Calculated properties

According to GGA-PBEsol, SiGe (P-6m2) has a conventional cell volume of 84.98 Å³, a number of formula units Z of 2 and a volume per atom of 21.25 Å³.